Calculated properties

We ran r2SCAN+rVV10 on As<sub>2</sub>TeSe<sub>2</sub> (R-3m, rhombohedral) and found that its calculated E<sub>g</sub> (1L) is 0.78 eV, its calculated minimum direct band gap of the monolayer is 0.94 eV and its calculated single-layer band gap including spin-orbit interaction is 0.75 eV.

We ran r2SCAN+rVV10 on C<sub>12</sub>H<sub>10</sub>Cl<sub>2</sub>Cu<sub>2</sub>N<sub>2</sub> (P2<sub>1</sub>/c, monoclinic) and found that its calculated E<sub>g</sub> (1L) is 0.38 eV.

When RhSbS4 (C2/m) is calculated with DFT-HSE06, the calculated E<sub>g</sub> (1L) is 2.03 eV.

When Ba<sub>4</sub>NiPd (C2/c, monoclinic) is calculated with r2SCAN+rVV10, the calculated E<sub>g</sub> (1L) is 0.00 eV.

When NbVCTe<sub>2</sub> (P3m1, trigonal) is calculated with r2SCAN+rVV10, the calculated E<sub>g</sub> (1L) is 0.00 eV.

We ran DFT-HSE06 on SiAsTe3 (R-3) and found that its calculated E<sub>g</sub> (1L) is 1.64 eV.

When Ga2CrS4 (P-1) is calculated with DFT-HSE06, the calculated E<sub>g</sub> (1L) is 1.03 eV.

When C<sub>2</sub>H<sub>2</sub>AgClN<sub>2</sub>S<sub>2</sub> (P2<sub>1</sub>2<sub>1</sub>2<sub>1</sub>, orthorhombic) is calculated with DFT-HSE06, the calculated E<sub>g</sub> (1L) is 3.38 eV.

We ran DFT-HSE06 on CuZn(OH)<sub>3</sub>Cl (P2<sub>1</sub>/m, monoclinic) and found that its calculated E<sub>g</sub> (1L) is 3.98 eV.

When Fe<sub>4</sub>TeSe<sub>3</sub> (Amm2, orthorhombic) is calculated with r2SCAN+rVV10, the calculated E<sub>g</sub> (1L) is 0.65 eV and the calculated single-layer band gap including spin-orbit interaction is 0.64 eV.

We ran DFT-HSE06 on LaO(NO<sub>3</sub>) (Pcca, orthorhombic) and found that its calculated E<sub>g</sub> (1L) is 5.03 eV.

We ran r2SCAN+rVV10 on BaSr3Ir2 (C2/m) and found that its calculated E<sub>g</sub> (1L) is 0.00 eV.

We ran r2SCAN+rVV10 on In3SeCl7 (P3m1) and found that its calculated E<sub>g</sub> (1L) is 3.51 eV.

We ran DFT-HSE06 on Pa<sub>2</sub>SCl<sub>8</sub> (C2/m, monoclinic) and found that its calculated E<sub>g</sub> (1L) is 2.72 eV.